Computed values

With DFT (r2SCAN), we obtain for YZr2NiCu2Al3 (space group Amm2) a spectral reflectance R(λ) at 450 nm of 53 %, a spectral reflectance R(λ) at 550 nm of 52 %, a spectral reflectance R(λ) at 633 nm of 53 % and a spectral reflectance R(λ) at 650 nm of 53 %.
With r2SCAN+rVV10, we obtain for orthorhombic Y2TiO5 (space group Pnma) a theoretical band gap of 3.81 eV.